Computed values

DFT (r2SCAN) predicts that Zn2InSbO6 in R3 has a cell volume (hexagonal axes) of 339.9 Å³ and a number of atoms in the cell of 30.

DFT (PBEsol) predicts that monoclinic Nb2Se5 in C2/m has a cell volume (14 atoms) of 464.4 Å³ and a volume per atom of 33.17 Å³.

DFT (PBEsol) gives rhombohedral MgSnTe2 in R-3m a cell volume (hexagonal axes) of 344.4 Å³ and a number of formula units Z of 3.

DFT (PBEsol) gives hexagonal TiCo6Ge6 in P6/mmm a cell volume of 162.9 Å³, a number of formula units Z of 1 and a volume per atom of 12.53 Å³.

DFT (r2SCAN) predicts that In4NP2As in R3m has a cell volume (hexagonal axes) of 569.2 Å³ and a number of atoms in the cell of 24.

r2SCAN+rVV10 predicts that SrLaCu2Sb2 in P-3m1 has a cell volume of 150.6 Å³ and a number of formula units Z of 1.

DFT (PBEsol) gives rhombohedral YScIn2N4 in R-3m a cell volume (hexagonal axes, Z = 3) of 302.0 Å³.

PBE+D3(BJ) predicts that zincblende zinc telluride has a cell volume (Z = 4) of 228.2 Å³ and a volume per atom of 28.52 Å³.

hybrid DFT (HSE06) gives Ca2ScSbO6 in P21/c a cell volume (20 atoms) of 242.7 Å³.

DFT (PBE) gives orthorhombic Sm4GaSbS9 in Aea2 a cell volume of 2796 Å³ and a number of atoms in the cell of 120.

HISS predicts that tetragonal Fe3Ru4Si in I4/mmm has a cell volume of 205.1 Å³ and a number of atoms in the cell of 16.

PBE+U gives AgCuVF6 in P42nm a cell volume of 246.8 Å³ and a number of atoms in the cell of 18.